Simulation summary

Formula; Symmetry; Functional; Result
cubic perovskite RbBiO3; Pm-3m; optB88-vdW; volume of the unit cell (5 atoms) 79.95 Å³
Tb₅AgTl₄; P4/mmm; r2SCAN; "volume of the unit cell (Z = 1) 263.9 Å³; volume per atom 26.39 Å³"
Tb4YN3; P63/mmc; r2SCAN; "volume of the unit cell 312.3 Å³; number of atoms in the cell 16"
Ca₂BiF; P2₁/c; r2SCAN; "volume of the unit cell 421.3 Å³; number of formula units Z 4; volume per atom 26.33 Å³"
Laves phase CsBi₂; Fd3̄m; r2SCAN; "volume of the unit cell 937.0 Å³; number of formula units Z 8; volume per atom 39.04 Å³"
NaTb₃Se₄; Pm3̄m; r2SCAN+rVV10; "volume of the unit cell (Z = 1) 191.0 Å³; volume per atom 23.88 Å³"
TiV₂Au; P4₂/mmc; r2SCAN; "volume of the unit cell 122.2 Å³; number of formula units Z 2; volume per atom 15.27 Å³"
Mn₃W₂Br₁₂; P2/m; r2SCAN+U+rVV10; "volume of the unit cell (17 atoms) 487.9 Å³; volume per atom 28.70 Å³"
ZnSb₂Se; R3m; HSE06+D3(BJ); volume of the unit cell (hexagonal axes, Z = 3) 325.5 Å³
spinel CuRh2S4; Fd-3m; PBE; "volume of the unit cell 959.8 Å³; number of formula units Z 8; volume per atom 17.14 Å³"
wurtzite aluminum monophosphide; P6₃mc; MACE-MPA-0+D3(BJ) (machine-learned potential); volume of the unit cell (Z = 2) 80.94 Å³
GeSe2; P-3m1; LDA; volume of the unit cell (Z = 1) 64.22 Å³